Computed values

## Sr2Ga2O5 (Pbca, No. 61)
r2SCANh results
unit cell volume: 1025 Å³
number of formula units Z: 8
volume per atom: 14.24 Å³

## Cs2Cd3Te4 (Ibam, No. 72)
HSE06+D3 results
unit cell volume (36 atoms): 1302 Å³
volume per atom: 36.16 Å³

## Zn3Al (I4/mmm, No. 139)
HSE06 results
unit cell volume: 125.2 Å³
number of formula units Z: 2

## Sc5Al3N8 (P2/m, No. 10)
PBE results
volume of the unit cell: 166.6 Å³
number of formula units Z: 1

## AgCu2TaTe4 (P-42m)
r2SCAN results
unit-cell volume (8 atoms): 228.8 Å³

## InGa3As4 (R3m, No. 160)
LDA results
cell volume (hexagonal axes): 565.2 Å³
number of formula units Z: 3

## bismuth oxytelluride (I4/mmm, No. 139)
MACE-MPA-0 (machine-learned potential) results
volume of the conventional unit cell (10 atoms): 205.7 Å³

## Cs2PtIClBr2 (Pm, No. 6)
PBEsol results
unit cell volume: 284.6 Å³
number of atoms in the cell: 7

## calcium molybdenum oxide (P4/nbm, No. 125)
r2SCAN results
volume of the unit cell (Z = 2): 154.3 Å³

## Nb2Pd (P4/nmm, No. 129)
r2SCAN results
volume of the unit cell: 102.0 Å³
number of formula units Z: 2

## BaCuSn3 (I4mm)
PBEsol results
unit-cell volume (Z = 2): 260.4 Å³
volume per atom: 26.04 Å³

## Ru2CoPd (P4/mmm, No. 123)
PET-OMat-S (machine-learned potential) results
volume of the unit cell (Z = 1): 53.42 Å³
volume per atom: 13.35 Å³

## L12 Fe3Al (Pm-3m)
HSE03 results
volume of the conventional unit cell: 51.65 Å³
number of formula units Z: 1

## cubic diamond (carbon)
PET-OMat-S+D3(BJ) (machine-learned potential) results
cell volume V: 45.08 Å³
number of atoms in the cell: 8
volume per atom: 5.635 Å³

## HfNb2TiO8 (Pm)
PBEsol results
cell volume V: 138.4 Å³
number of formula units Z: 1

## W4Re2CN (P-6m2, No. 187)
r2SCAN results
cell volume V: 102.9 Å³
number of atoms in the cell: 8
volume per atom: 12.86 Å³

## Sc2GeTe4 (C2/m, No. 12)
vdW-DF-cx results
volume of the conventional unit cell (14 atoms): 403.9 Å³
volume per atom: 28.85 Å³

## zirconium tungstate (P2_13, No. 198)
optB88-vdW results
volume of the conventional unit cell (44 atoms): 792.0 Å³

## thallium monochloride (Fm-3m, No. 225)
PBE results
volume of the conventional unit cell (8 atoms): 276.9 Å³
volume per atom: 34.62 Å³

## KPuO4 (C2/c, No. 15)
r2SCAN+U results
unit-cell volume (24 atoms): 383.0 Å³

## Mg17Eu2Ir4 (I-42m, No. 121)
PBE+U results
unit-cell volume (Z = 2): 1017 Å³
volume per atom: 22.11 Å³

## silver iron disulfide (I-4, No. 82)
PET-OMat-S (machine-learned potential) results
cell volume V (16 atoms): 322.8 Å³

## Mg2Y2Rh4Sn3Si (Cm, No. 8)
PBEsol results
unit cell volume: 450.7 Å³
number of formula units Z: 2

## SrHfV2O8 (P-3m1, No. 164)
r2SCAN+D3(BJ) results
unit cell volume: 184.8 Å³
number of formula units Z: 1

## Cu2CdSnTe4 (I-42m)
PET-OMat-S (machine-learned potential) results
unit cell volume: 497.1 Å³
number of formula units Z: 2

## orthorhombic stannous sulfide (Pnma, No. 62)
rev-vdW-DF2 results
unit-cell volume (Z = 4): 196.9 Å³

## Xe (P63/mmc)
HSE06+D3 results
unit-cell volume (2 atoms): 144.0 Å³

## ScBi2Se4 (R-3m, No. 166)
rVV10 results
conventional cell volume (hexagonal axes, 21 atoms): 578.6 Å³
volume per atom: 27.55 Å³

## In2SbBi (I-42d)
r2SCAN results
unit cell volume: 589.5 Å³
number of atoms in the cell: 16

## Zr3GeO8 (I-42m)
r2SCAN+rVV10 results
volume of the unit cell (24 atoms): 262.3 Å³

## GeSi3C3Sn (Pm, No. 6)
r2SCAN results
unit cell volume: 228.9 Å³
number of atoms in the cell: 16

## Nb7Ru (Im-3m, No. 229)
HSE06 results
volume of the conventional unit cell: 273.1 Å³
number of atoms in the cell: 16